Computed values

Nd2Cu2Hg (Cmmm) was studied in r²SCAN, where its density equals 9.04 g/cm^3, its energy relative to the most stable decomposition products equals 6 meV per atom and its DOS at EF equals 0.81 per eV per atom.

Y4C5 (Pbam) was studied in r²SCAN, where its density equals 4.77 g/cm^3.

Within r²SCAN, rhombohedral Zr2Sb3 (R-3) is found to have a density of 6.39 g/cm^3, an energy relative to the most stable decomposition products of 226 meV per atom, an energy of cohesion of 4.29 eV atom⁻¹ and a DOS at EF of 0.51 per eV per atom.

trigonal HfV3In2C2 (P3m1) was studied in r²SCAN, where its density equals 8.42 g/cm^3.

Within r²SCAN, cubic ScZrCu2 (Fm-3m) is found to have a density of 6.38 g/cm^3, an energy relative to the most stable decomposition products of 49 meV per atom, an energy of cohesion of 4.54 eV atom⁻¹ and a DOS at EF of 1.02 per eV per atom.

Within r²SCAN, LiTaO3 (Pm-3m) is found to have a density of 6.453 g/cm^3, a mean distance to the closest neighbouring atom of 2.128 Å, a unit-cell parameter a of 3.930 Å and a ⟨dNN⟩ (Li site, 12-fold coordination) of 2.779 Å. When LiTaO3 (trigonal, R3c) is measured, the density is 7.45 g/cm³ (single crystal, 298 K).

La2Ni3ZnSn4 (P-4m2) was studied in r²SCAN, where its density equals 7.92 g/cm^3.

Within r2SCAN+rVV10, amorphous germanium-arsenic-selenium (32 at.% Ge, 28 at.% As and 40 at.% Se) (remark: a learned potential made the glass) is found to have a density of 4.62 g/cm^3.

Ba2Bi2Se7 (Imma) was studied in r²SCAN, where its density equals 5.774 g/cm^3, its mean distance to the closest neighbouring atom equals 2.929 Å, its unit-cell parameter a equals 11.05 Å, its cell length b equals 11.51 Å, its lattice parameter c equals 11.26 Å and its average first-shell bond length around the Se site equals 2.838 Å.

rhombohedral Li2PbGeS3 (R3m) was studied in r²SCAN, where its density equals 4.61 g/cm^3, its energy relative to the most stable decomposition products equals 137 meV per atom and its energy of cohesion equals 3.51 eV atom⁻¹.

Within r2SCAN+rVV10, amorphous germanium-selenium (45 at.% Ge and 55 at.% Se) (remark: a learned potential made the glass) is found to have a density of 4.62 g/cm^3.

Within r²SCAN, orthorhombic Ru2Ge (Pnma) is found to have a density of 11.06 g/cm^3, a mean distance to the closest neighbouring atom of 2.498 Å, a unit-cell parameter a of 5.350 Å, a cell length b of 4.101 Å, a lattice parameter c of 7.518 Å and an average distance between Ge and its 10 nearest neighbours of 2.632 Å.